Task: estimate the PET-OMat-S (machine-learned potential) result for the calcium palladium nickel phosphide CaPdNiP2 (space group I-4m2).
Answer: cell volume V (10 atoms) 157.3 Å³

Q: What does r2SCAN50 give for the cesium yttrium sulfide CsYS2 (space group R-3m)?
A: The conventional cell volume (hexagonal axes) is 345.3 Å³, the number of formula units Z is 3 and the volume per atom is 28.77 Å³.

Task: estimate the LDA result for wurtzite CdO.
Answer: conventional cell volume (4 atoms) 62.48 Å³

Task: estimate the r2SCAN result for TlAuI6 (space group C2/m).
Answer: cell volume 679.7 Å³ and number of formula units Z 2

Q: What does r2SCAN+rVV10 give for the rubidium potassium copper arsenide Rb3K2CuAs2 (space group R-3m)?
A: The cell volume V (hexagonal axes, Z = 3) is 764.2 Å³.

Q: What does PBEsol give for the barium scandium vanadium oxide Ba2ScVO6 (space group Fm-3m)?
A: The unit-cell volume is 512.4 Å³ and the number of atoms in the cell is 40.

Task: estimate the revPBE result for ordered Sc0.5Ga0.5N (space group P-4m2).
Answer: cell volume V 54.45 Å³ and number of atoms in the cell 4

Task: estimate the r2SCAN result for the barium nickel nitride BaNiN (space group Pnma).
Answer: unit-cell volume (Z = 12) 714.6 Å³

Q: What does r2SCAN give for intermetallic ZrRhCu (space group Imm2)?
A: The unit cell volume (Z = 2) is 94.74 Å³.

Q: What does SevenNet-l3i5 (machine-learned potential) give for intermetallic TiRh4Pt (space group F-43m)?
A: The unit cell volume (24 atoms) is 365.0 Å³.

Task: estimate the HSE06 result for AgLi3Ge2O6 (space group P21).
Answer: volume of the conventional unit cell (Z = 2) 288.1 Å³

Q: What does r2SCAN give for BaZn3V2O10H2 (space group R-3m)?
A: The unit cell volume (hexagonal axes, 54 atoms) is 639.9 Å³ and the volume per atom is 11.85 Å³.

Q: What does r2SCAN give for the radium palladium hydride RaPdH3 (space group I4/mcm)?
A: The unit-cell volume (Z = 4) is 284.6 Å³.

Q: What does EAM (force field) give for intermetallic Fe3Co2Ni (space group P-3m1)?
A: The cell volume V is 68.54 Å³ and the number of atoms in the cell is 6.

Task: estimate the PET-OMat-S (machine-learned potential) result for intermetallic TiPt2Al (space group P4/mmm).
Answer: unit cell volume 60.23 Å³, number of formula units Z 1 and volume per atom 15.06 Å³

Task: estimate the PET-OMat-S (machine-learned potential) result for intermetallic VCo2Pb (space group Fm-3m).
Answer: conventional cell volume (Z = 4) 230.9 Å³

Task: estimate the PW91 result for ZrBaPCl (space group R3m).
Answer: unit-cell volume (hexagonal axes, 12 atoms) 309.1 Å³

Q: What does HSE06+D3(BJ) give for Na2HOCl (space group P4mm)?
A: The conventional cell volume (5 atoms) is 73.08 Å³ and the volume per atom is 14.62 Å³.

Task: estimate the MACE-MPA-0 (machine-learned potential) result for Na2AsInTe4 (space group P2/m).
Answer: unit-cell volume 238.9 Å³, number of formula units Z 1 and volume per atom 29.86 Å³

Task: estimate the PBEsol result for InTaF6 (space group R-3) (remark: doubtful).
Answer: volume of the conventional unit cell (hexagonal axes, Z = 3) 534.9 Å³

Task: estimate the r2SCAN result for intermetallic Ti3Fe2Co (space group P-3m1).
Answer: unit cell volume (Z = 2) 157.8 Å³

Q: What does rev-vdW-DF2 give for AgSO3 (space group C2/m)?
A: The unit cell volume (Z = 4) is 315.6 Å³.

Task: estimate the TM result for A15 PtTi3.
Answer: unit cell volume (Z = 2) 125.8 Å³

Task: estimate the PBEsol result for Al2InP2N (space group P3m1).
Answer: cell volume V 110.8 Å³ and number of formula units Z 1

Q: What does PET-OMAD-S (machine-learned potential) give for Hg3Sn2Se2Te3 (space group Imm2)?
A: The cell volume is 531.5 Å³ and the number of formula units Z is 2.

Task: estimate the PW91 result for the sodium bismuth selenide NaBiSe2 (space group R-3m).
Answer: cell volume V (hexagonal axes) 334.7 Å³ and number of formula units Z 3

Q: What does vdW-DF-cx give for CsTh2Te6 (space group Immm)?
A: The unit-cell volume (Z = 2) is 666.9 Å³ and the volume per atom is 37.05 Å³.

Task: estimate the r2SCAN result for intermetallic Mg4In (space group P21/m).
Answer: volume of the unit cell (10 atoms) 223.7 Å³

Task: estimate the vdW-DF-cx result for Y2O3 (space group P21/m).
Answer: unit cell volume 272.0 Å³, number of atoms in the cell 20 and volume per atom 13.60 Å³

Q: What does PET-OMat-S (machine-learned potential) give for ordered Mg0.5Cd0.5Zn2Rh4Ge (space group I4/mmm)?
A: The unit cell volume is 459.6 Å³ and the number of atoms in the cell is 32.

Task: estimate the r2SCAN result for the gadolinium yttrium oxide Gd5Y3O12 (space group I212121).
Answer: cell volume (80 atoms) 1235 Å³

Q: What does PBEsol give for ordered Hf0.5Ti1.5GeC3 (space group P3m1)?
A: The cell volume V is 156.4 Å³ and the number of atoms in the cell is 12.